Simulation summary

matteuccite (NaHSO4·H2O) | r²SCAN | spontaneous polarization 21.0 μC cm⁻² | upper-bound estimate of the polarization reversal barrier E_b 48.5 meV/atom | upper bound on the polar well depth 27.7 meV/atom | excess energy of the non-polar reference phase over the polar crystal 27.7 meV/atom
B3BiNiO7 (space group Aem2, orthorhombic) | r2SCAN+U | spontaneous polarization 40.9 μC cm⁻² | upper-bound estimate of the polarization reversal barrier E_b 20.2 meV/atom | upper bound on the polar well depth 20.2 meV/atom | upper bound on the ideal switching field 13.4 MV/cm | excess energy of the non-polar reference phase over the polar crystal 20.2 meV/atom
Cu2In2S5Sn (space group P1, triclinic) | optB86b-vdW, at 0 K, by one route | spontaneous polarization 34.3 μC cm⁻²
wurtzite BeO | r²SCAN | spontaneous polarization 124 μC cm⁻² | upper-bound estimate of the polarization reversal barrier E_b 156 meV/atom | upper bound on the polar well depth 132 meV/atom | upper bound on the ideal switching field 81.9 MV/cm | excess energy of the non-polar reference phase over the polar crystal 132 meV/atom
orthorhombic MgGeN2 (space group Pna21) | r²SCAN | spontaneous polarization 125 μC cm⁻² | upper-bound estimate of the polarization reversal barrier E_b 196 meV/atom | upper bound on the polar well depth 196 meV/atom | upper bound on the ideal switching field 40.5 MV/cm | excess energy of the non-polar reference phase over the polar crystal 196 meV/atom